Task: estimate the DFT (PBE) result for MgSr2BaSi2O8 (space group P-3m1).
Answer: cell volume V (Z = 1) 189.0 Å³

Task: estimate the DFT (PBEsol) result for the lithium strontium selenide Li2SrSe2 (space group P-3m1).
Answer: unit cell volume 112.5 Å³, number of atoms in the cell 5 and volume per atom 22.50 Å³

Task: estimate the r²SCAN+rVV10 result for Sc2ZrTe3 (space group R-3m).
Answer: volume of the unit cell (hexagonal axes, 18 atoms) 444.6 Å³ and volume per atom 24.70 Å³

Q: What does revPBE+D3 give for Heusler Mn2VGa (space group Fm-3m)?
A: The unit cell volume (Z = 4) is 188.5 Å³.

Q: What does r2SCAN meta-GGA give for the lead bismuth oxide PbBi2O6 (space group P42/mnm)?
A: The unit cell volume is 268.6 Å³ and the number of atoms in the cell is 18.

Q: What does DFT (PBE) give for RhGe (rhodium germanide) (space group P63mc)?
A: The unit cell volume is 82.81 Å³ and the number of formula units Z is 2.

Task: estimate the r2SCAN meta-GGA result for the hafnium niobium nitride Hf2NbN3 (space group P-3m1).
Answer: volume of the unit cell (Z = 1) 67.98 Å³

Task: estimate the r²SCAN+rVV10 result for AuK4OBr (space group Cmcm).
Answer: cell volume (Z = 4) 857.4 Å³

Task: estimate the MS-PBEl result for the magnesium palladium arsenide Mg2Pd3As (space group R-3m).
Answer: conventional cell volume (hexagonal axes, Z = 3) 297.8 Å³

Q: What does r²SCAN+rVV10 give for the tantalum niobium selenide TaNbSe (space group P4/nmm)?
A: The unit-cell volume is 112.9 Å³ and the number of atoms in the cell is 6.

Task: estimate the DFT (PBE) result for Co20In3B6 (space group Fm-3m).
Answer: unit-cell volume (Z = 4) 1210 Å³

Q: What does PET-OMAD-S (machine-learned potential) give for Sc4Sb3Se (space group Pm-3m)?
A: The cell volume is 186.8 Å³, the number of formula units Z is 1 and the volume per atom is 23.35 Å³.